## Al6 Au2 Ba2 Si3 in I4mm, no. 107
r2SCAN results
barium 5p occupation number per atom: 5.9
occupied Ba 5p band centre relative to EF: -13.68 eV
gold 5d occupation number per atom: 9.5
occupied Au 5d band centre relative to EF: -5.91 eV
aluminum 3p occupation number per atom: 2.2
occupied Al 3p band centre relative to EF: -4.14 eV

## P1 Ru1 S1 in P2_1/c, no. 14
r2SCAN results
ruthenium 4d occupation number per atom: 7.2
mean energy of the filled ruthenium 4d states measured from the valence band edge: -2.68 eV
phosphorus 3p occupation number per atom: 3.3
mean energy of the filled phosphorus 3p states measured from the valence band edge: -3.67 eV
sulfur 3p occupation number per atom: 4.2
mean energy of the filled sulfur 3p states measured from the valence band edge: -4.92 eV

## AuSn2P in R-3m
r2SCAN results
phosphorus 3p occupation number per atom: 3.6
occupied P 3p band centre relative to EF: -3.52 eV

## Al3 Ta2 Ti3 in Immm, no. 71
r2SCAN results
titanium 3d occupation number per atom: 2.9
occupied Ti 3d band centre relative to EF: -1.49 eV
tantalum 5d occupation number per atom: 4.1
occupied Ta 5d band centre relative to EF: -2.10 eV
aluminum 3p occupation number per atom: 2.4
occupied Al 3p band centre relative to EF: -2.96 eV